melt-quenched amorphous Sn–Ge–Se (10 at.% Sn, 26 at.% Ge and 64 at.% Se); r2SCAN+rVV10 (remark: a learned potential made the glass); mean Born charge (Ge) 2.45 e; mean Born charge (Se) -1.42 e; mean Born charge (Sn) 2.73 e
melt-quenched amorphous Ge–Te–S (16 at.% Ge, 50 at.% Te and 34 at.% S); r2SCAN+rVV10 (remark: a learned potential made the glass; the alloy has partly unmixed); mean Born charge (Ge) 2.88 e; mean Born charge (S) -1.62 e; mean Born charge (Te) 0.17 e
melt-quenched amorphous HfYOx (Hf:Y = 52:48); r2SCAN+rVV10 (remark: a learned potential made the glass); mean Born charge (Hf) 4.81 e; mean Born charge (O) -2.47 e; mean Born charge (Y) 3.85 e
melt-quenched amorphous HfSrTiOx (Hf:Sr:Ti = 60:33:7); r2SCAN+rVV10 (remark: a learned potential made the glass); mean Born charge (Hf) 4.66 e; mean Born charge (O) -2.36 e; mean Born charge (Sr) 2.59 e; mean Born charge (Ti) 4.10 e
amorphous Ta64Al19Hf17 oxide; r2SCAN+rVV10 (remark: a learned potential made the glass); mean Born charge (Al) 3.26 e; mean Born charge (Hf) 5.10 e; mean Born charge (O) -2.34 e; mean Born charge (Ta) 5.80 e
amorphous Hf65Ba35 oxide; r2SCAN+rVV10 (remark: a learned potential made the glass); mean Born charge (Ba) 2.79 e; mean Born charge (Hf) 4.64 e; mean Born charge (O) -2.42 e
melt-quenched amorphous Ga-Zn-In-O (cation ratio Ga:Zn:In = 50:27:23); r2SCAN+rVV10 (remark: a learned potential made the glass); mean Born charge (Ga) 2.91 e; mean Born charge (In) 3.24 e; mean Born charge (O) -2.04 e; mean Born charge (Zn) 2.14 e
melt-quenched amorphous TiNbLaZrOx (Ti:Nb:La:Zr = 62:23:10:5); r2SCAN+rVV10 (remark: a learned potential made the glass); mean Born charge (La) 4.62 e; mean Born charge (Nb) 6.19 e; mean Born charge (O) -2.61 e; mean Born charge (Ti) 5.17 e; mean Born charge (Zr) 5.42 e
melt-quenched amorphous As–P–Se (16 at.% As, 5 at.% P and 79 at.% Se); r2SCAN+rVV10 (remark: a learned potential made the glass); mean Born charge (As) 1.71 e; mean Born charge (P) 1.72 e; mean Born charge (Se) -0.45 e
melt-quenched amorphous titanium lanthanum niobium oxide (La/(Ti+La+Nb) = 0.13, Nb/(Ti+La+Nb) = 0.08); r2SCAN+rVV10 (remark: a learned potential made the glass); mean Born charge (La) 4.61 e; mean Born charge (Nb) 6.13 e; mean Born charge (O) -2.63 e; mean Born charge (Ti) 5.19 e
melt-quenched amorphous Hf-Si-O-N (cation ratio Hf:Si = 50:50, N/(N+O) = 0.5); r2SCAN+rVV10 (remark: a learned potential made the glass); mean Born charge (Hf) 4.64 e; mean Born charge (N) -2.75 e; mean Born charge (O) -2.31 e; mean Born charge (Si) 3.43 e
melt-quenched amorphous HfAlSiOx (Hf:Al:Si = 56:35:9); r2SCAN+rVV10 (remark: a learned potential made the glass); mean Born charge (Al) 2.98 e; mean Born charge (Hf) 4.77 e; mean Born charge (O) -2.20 e; mean Born charge (Si) 3.47 e
melt-quenched amorphous SnSiZnOx (Sn:Si:Zn = 52:26:22); r2SCAN+rVV10 (remark: a learned potential made the glass); mean Born charge (O) -1.92 e; mean Born charge (Si) 3.37 e; mean Born charge (Sn) 3.92 e; mean Born charge (Zn) 2.21 e
melt-quenched amorphous In-Sn-Zn-O (cation ratio In:Sn:Zn = 81:11:8); r2SCAN+rVV10 (remark: a learned potential made the glass); mean Born charge (In) 3.26 e; mean Born charge (O) -2.15 e; mean Born charge (Sn) 4.00 e; mean Born charge (Zn) 2.19 e
melt-quenched amorphous Al-Mg-O-N (cation ratio Al:Mg = 94:6, N/(N+O) = 0.5); r2SCAN+rVV10 (remark: a learned potential made the glass); mean Born charge (Al) 2.60 e; mean Born charge (Mg) 1.99 e; mean Born charge (N) -2.33 e; mean Born charge (O) -2.03 e
melt-quenched amorphous silicon germanium oxide (Ge/(Si+Ge) = 0.44); r2SCAN+rVV10 (remark: a learned potential made the glass; the cells have voids); mean Born charge (Ge) 3.21 e; mean Born charge (O) -1.62 e; mean Born charge (Si) 3.28 e
melt-quenched amorphous Si-Al-B-O-N (cation ratio Si:Al:B = 56:24:20, N/(N+O) = 0.49); r2SCAN+rVV10 (remark: a learned potential made the glass); mean Born charge (Al) 2.72 e; mean Born charge (B) 2.03 e; mean Born charge (N) -2.17 e; mean Born charge (O) -1.84 e; mean Born charge (Si) 3.19 e
melt-quenched amorphous TaYSiOx (Ta:Y:Si = 59:22:19); r2SCAN+rVV10 (remark: a learned potential made the glass); mean Born charge (O) -2.20 e; mean Born charge (Si) 3.73 e; mean Born charge (Ta) 5.45 e; mean Born charge (Y) 4.04 e
an amorphous solid of 28.7% BaO, 27.9% Bi2O3, 43.3% SiO2 by moles; r2SCAN+rVV10 (remark: a learned potential made the glass); mean Born charge (Ba) 2.78 e; mean Born charge (Bi) 3.67 e; mean Born charge (O) -2.14 e; mean Born charge (Si) 3.28 e
melt-quenched amorphous hafnium titanium zirconium oxide (Ti/(Hf+Ti+Zr) = 0.26, Zr/(Hf+Ti+Zr) = 0.22); r2SCAN+rVV10 (remark: a learned potential made the glass); mean Born charge (Hf) 5.12 e; mean Born charge (O) -2.53 e; mean Born charge (Ti) 4.87 e; mean Born charge (Zr) 5.26 e
melt-quenched amorphous Li₂O/Nb₂O₅-doped TeO₂ (10 mol% Li₂O and 10 mol% Nb₂O₅); r2SCAN+rVV10 (remark: a learned potential made the glass); mean Born charge (Li) 1.17 e; mean Born charge (Nb) 5.94 e; mean Born charge (O) -2.19 e; mean Born charge (Te) 4.24 e
melt-quenched amorphous SiBOx (Si:B = 56:44); r2SCAN+rVV10 (remark: a learned potential made the glass; the cells have voids); mean Born charge (B) 2.23 e; mean Born charge (O) -1.58 e; mean Born charge (Si) 3.25 e
melt-quenched amorphous TaGaTiOx (Ta:Ga:Ti = 38:37:25); r2SCAN+rVV10 (remark: a learned potential made the glass); mean Born charge (Ga) 3.27 e; mean Born charge (O) -2.34 e; mean Born charge (Ta) 5.89 e; mean Born charge (Ti) 4.85 e
melt-quenched amorphous Al-Si-O-N (cation ratio Al:Si = 82:18, N/(N+O) = 0.5); r2SCAN+rVV10 (remark: a learned potential made the glass); mean Born charge (Al) 2.72 e; mean Born charge (N) -2.34 e; mean Born charge (O) -2.03 e; mean Born charge (Si) 3.07 e
melt-quenched amorphous Si-Mg-O-N (cation ratio Si:Mg = 91:9, N/(N+O) = 0.6); r2SCAN+rVV10 (remark: a learned potential made the glass); mean Born charge (Mg) 2.12 e; mean Born charge (N) -2.25 e; mean Born charge (O) -1.92 e; mean Born charge (Si) 3.21 e
melt-quenched amorphous Si–As–Te–Se (18 at.% Si, 19 at.% As, 18 at.% Te and 45 at.% Se); r2SCAN+rVV10 (remark: a learned potential made the glass); mean Born charge (As) 1.19 e; mean Born charge (Se) -1.28 e; mean Born charge (Si) 2.33 e; mean Born charge (Te) -0.36 e
amorphous Nb44Ti38W11Si7 oxide; r2SCAN+rVV10 (remark: a learned potential made the glass); mean Born charge (Nb) 6.29 e; mean Born charge (O) -2.46 e; mean Born charge (Si) 4.34 e; mean Born charge (Ti) 5.22 e; mean Born charge (W) 6.10 e
amorphous Si80B20 oxynitride with 40% N; r2SCAN+rVV10 (remark: a learned potential made the glass); mean Born charge (B) 2.05 e; mean Born charge (N) -2.10 e; mean Born charge (O) -1.80 e; mean Born charge (Si) 3.27 e
melt-quenched amorphous GeNbTiOx (Ge:Nb:Ti = 63:29:8); r2SCAN+rVV10 (remark: a learned potential made the glass; the cells have voids); mean Born charge (Ge) 3.68 e; mean Born charge (Nb) 5.41 e; mean Born charge (O) -1.97 e; mean Born charge (Ti) 4.25 e
melt-quenched amorphous gallium zinc oxide (Zn/(Ga+Zn) = 0.24); r2SCAN+rVV10 (remark: a learned potential made the glass); mean Born charge (Ga) 2.89 e; mean Born charge (O) -1.96 e; mean Born charge (Zn) 2.12 e
amorphous Si37Se63; r2SCAN+rVV10 (remark: a learned potential made the glass); mean Born charge (Se) -1.17 e; mean Born charge (Si) 2.00 e
melt-quenched amorphous hafnium titanium oxide (Ti/(Hf+Ti) = 0.35); r2SCAN+rVV10 (remark: a learned potential made the glass); mean Born charge (Hf) 5.20 e; mean Born charge (O) -2.55 e; mean Born charge (Ti) 4.89 e